First-principles data

PBEsol predicts that CuAsSe4 (I-4) has a theoretical density of 5.232 g/cm3, a mean nearest-neighbor separation of 2.375 angstrom, a unit cell dimension a of 6.822 angstrom and a minimum nearest-neighbour distance for Cu of 2.366 angstrom.
r²SCAN+rVV10 gives Pr(CN2)F (Cmcm) a theoretical density of 5.23 g/cm3 and a formation energy ΔEcp relative to the most competing phases of -26 meV per atom.
r²SCAN+rVV10 gives Ba2Mg3H10 (C2/m) a theoretical density of 3.16 g/cm3, a formation energy ΔEcp relative to the most competing phases of -2 meV per atom and a cohesive energy Ec of 2.71 eV atom⁻¹.
r2SCAN predicts that Ta5Au (C2/m) has a theoretical density of 17.08 g/cm3, a mean nearest-neighbor separation of 2.838 angstrom, a unit cell dimension a of 10.26 angstrom, a b-axis lattice constant of 3.471 angstrom, a unit-cell edge length c of 6.350 angstrom and a cell angle beta (conventional cell) of 108.6 °.
vdW-DF-cx gives Gd2C (R-3m) a theoretical density of 7.92 g/cm3, a formation energy ΔEcp relative to the most competing phases of -90 meV per atom and a D(EF) of 0.69 per eV per atom.
r2SCAN gives NaTcO(AsO4) (C2/c) a theoretical density of 4.66 g/cm3 and a cohesive energy Ec of 4.69 eV atom⁻¹.
r²SCAN+rVV10 predicts that Zn0.64Sn0.36Ox glass (remark: a learned potential made the glass) has a density (d) of 6.175 g/cm3, a Young's modulus of elasticity of 107.243 GPa, an average cation coordination number of 4.900, a mean bond distance of 2.029 angstrom and a ΔEf of -1.655 eV atom⁻¹.
r2SCAN gives Ag2HfIrO5 (Pmn2_1) a theoretical density of 9.50 g/cm3, a formation energy ΔEcp relative to the most competing phases of 57 meV per atom, a cohesive energy Ec of 5.29 eV atom⁻¹ and a D(EF) of 0.08 per eV per atom.
r²SCAN+rVV10 predicts that Hf0.55Ta0.34Y0.11O2.12 glass (remark: a learned potential made the glass) has a mass per unit volume of 8.62 g/cm3.
r²SCAN+U gives Cs23Ba3GdNi4F48 (P1) a theoretical density of 4.45 g/cm3 and a formation energy ΔEcp relative to the most competing phases of 48 meV per atom.
r2SCAN predicts that B2 TiZn has a theoretical density of 6.18 g/cm3, a formation energy ΔEcp relative to the most competing phases of 33 meV per atom, a cohesive energy Ec of 3.31 eV atom⁻¹ and a D(EF) of 0.23 per eV per atom.
r2SCAN gives Li2NiN (P6/mmm) a theoretical density of 3.36 g/cm3 and a cohesive energy Ec of 3.53 eV atom⁻¹.
r2SCAN gives Sm2YCuO5 (P21/m) a theoretical density of 6.59 g/cm3.
r2SCAN gives AgCuHgSiS4 (I-4) a theoretical density of 5.299 g/cm3, a mean nearest-neighbor separation of 2.269 angstrom, a unit cell dimension a of 5.574 angstrom, a unit-cell edge length c of 10.66 angstrom and a ⟨d⟩ from the Si site to its 4 NNs of 2.145 angstrom.
r2SCAN gives Sr4IrO6 (R-3c) a theoretical density of 6.51 g/cm3, a formation energy ΔEcp relative to the most competing phases of -22 meV per atom and a cohesive energy Ec of 5.35 eV atom⁻¹.
PBEsol predicts that CuAu2Sb (Pmmm) has a theoretical density of 12.19 g/cm3, a mean nearest-neighbor separation of 2.638 angstrom, a unit cell dimension a of 3.845 angstrom, a b-axis lattice constant of 3.888 angstrom, a unit-cell edge length c of 5.277 angstrom and a ⟨d⟩ from the Cu site to its 6 NNs of 2.702 angstrom.